formula & symmetry & system & functional & calculated Eg [eV] & experiment \\
\hline
ordered In0.8Al0.2As & I-4m2 & using the In4AlP5 cell parameters & HSE06 & 1.40 & - \\
Mo3ZrTi4C4 & R3m & - & HSE06 & 0.00 & - \\
SrBaPCl & R3m & - & DSH & 2.67 & - \\
C14H14Zr & Cc & - & HSE06 & 4.31 & - \\
Sr5GeP2 & P21/c & - & HSE06 & 0.78 & - \\
Tl2YScS4 & P2/m & - & HSE06 & 1.47 & - \\
γ-magnesium hydride & Pbcn & +0.8% axial strain in the [010] direction & r²SCAN+D4 & 4.34 & - \\
Sn5BiSe6 & C2/m & - & r²SCAN+SOC & 0.00 & - \\
Zn4K10Ge4S17 & I-4m2 & - & HSE06 & 3.17 & Zn4K10Ge4S17 (cubic): band gap = 3.16 eV \\
AlHf4C3 & P63/mmc & (11-20) in-plane biaxial strain of +1%, no out-of-plane cell relaxation & PBEsol & 0.00 & - \\
RbKGeI4 & I4mm & - & HSE06 & 1.24 & - \\
V2MnCdO7 & C2 & - & HSE06 & 2.93 & - \\